Calculated properties

Ce1 S12 Tl4 U3 (space group Im-3m, no. 229) | r²SCAN+rVV10 | energy above hull: 106 meV/atom | cohesive energy: 4.62 eV/atom | density: 6.15 g/cm³ | formation energy with spin-orbit coupling: -1.168 eV/atom
Cs2 F8 Np1 (space group I4/mmm, no. 139) | r²SCAN+U | energy above hull: 0.0 meV/atom | density: 3.90 g/cm³
K2PdBr4F2 (space group C2/m) | r²SCAN+rVV10 | energy above hull: 49 meV/atom | cohesive energy: 3.04 eV/atom | density: 3.97 g/cm³
ZnMo2O7 (space group P21) | r²SCAN | energy above hull: 70 meV/atom | cohesive energy: 5.21 eV/atom | density: 4.09 g/cm³
Ca2GeO4 (space group Fddd) | r²SCAN | energy above hull: 26 meV/atom | cohesive energy: 5.55 eV/atom | density: 3.69 g/cm³ [expt.: Ca2GeO4 (α): density 3.62 g/cm³]
C13H8N2O5 (space group P-1, no. 2) | r²SCAN+rVV10 | energy above hull: 469 meV/atom | cohesive energy: 5.20 eV/atom | density: 1.65 g/cm³
Ni2 O6 Sr1 Te1 (space group R3, no. 146) | r²SCAN+U | energy above hull: 81 meV/atom | density: 6.05 g/cm³ | formation energy with spin-orbit coupling: -1.663 eV/atom
8H hexagonal barium manganese trioxide | r²SCAN+U | energy above hull: 0.0 meV/atom | density: 6.07 g/cm³ [expt.: BaMnO3 (β, hexagonal, P63/mmc): density 6.11 g/cm³ (X-ray density)]
C7H12O6 (space group P21, no. 4) | r²SCAN+rVV10 | energy above hull: 201 meV/atom | cohesive energy: 4.53 eV/atom | density: 1.58 g/cm³
O6 Sb2 W1 (space group P-1, no. 2) | r²SCAN | energy above hull: 0.0 meV/atom | cohesive energy: 5.18 eV/atom | density: 6.77 g/cm³ | formation energy with spin-orbit coupling: -1.817 eV/atom [expt.: O6 Sb2 W1 (tungstibite, P21212): density 6.9 g/cm³ (single crystal)]
Cu2 S1 Se3 Sn1 Zn1 (space group P1, no. 1) | r²SCAN | energy above hull: 16 meV/atom | cohesive energy: 3.38 eV/atom | density: 5.42 g/cm³ | formation energy with spin-orbit coupling: -0.495 eV/atom
lithium fluorosulfate (space group C2/m, no. 12) | r²SCAN+rVV10 | energy above hull: 0.0 meV/atom | cohesive energy: 4.31 eV/atom | density: 2.41 g/cm³
Hf1 O5 Te1 (space group C2/c, no. 15) | r²SCAN | energy above hull: 0.0 meV/atom | cohesive energy: 5.45 eV/atom | density: 7.34 g/cm³ | formation energy with spin-orbit coupling: -2.173 eV/atom
Cs2PuCl4 (space group I4/mmm) | r²SCAN+U | energy above hull: 17 meV/atom | density: 3.95 g/cm³
Cd2 Na2 O6 Os1 (space group C2/m, no. 12) | r²SCAN | energy above hull: 83 meV/atom | cohesive energy: 4.02 eV/atom | density: 6.23 g/cm³ | formation energy with spin-orbit coupling: -1.348 eV/atom
Bi1 Ce1 Li2 S4 (space group P2/m, no. 10) | r²SCAN | energy above hull: 19 meV/atom | cohesive energy: 4.10 eV/atom | density: 4.62 g/cm³